crystal, space group, theory, remark, result
tetragonal HfOs2, "I4_1/amd, tetragonal", r²SCAN+rVV10, -, average volume per atom 15.9 Å^3/atom
"Al2O3–crystalline OsTa interface, with 2 O/nm² at the interface", -, r²SCAN with HSE06 band edges, a learned potential made the glass; doubtful, p-type Schottky barrier 3.891 eV
cubic CrGa4, "Im-3m, cubic", r²SCAN, -, distance between the nearest chromium and gallium atoms 2.42 angstrom
CaAuInAl, Amm2, r²SCAN, -, interband part of Im ε(ω) at a photon energy of 0.5 eV 35; interband part of Im ε(ω) at a photon energy of 0.75 eV 30; interband part of Im ε(ω) at a photon energy of 1 eV 21; interband part of Im ε(ω) at a photon energy of 1.25 eV 20; interband part of Im ε(ω) at a photon energy of 1.5 eV 21; interband part of Im ε(ω) at a photon energy of 2 eV 23